{"compound": "Zn4S2SeTe", "space_group": "C2", "method": "PET-OMAD-S (machine-learned potential)", "unit cell volume [Å³]": 351.3, "number of formula units Z": 2}
{"compound": "LaRhCu", "space_group": "P-6m2", "method": "r²SCAN", "cell volume (3 atoms) [Å³]": 62.88}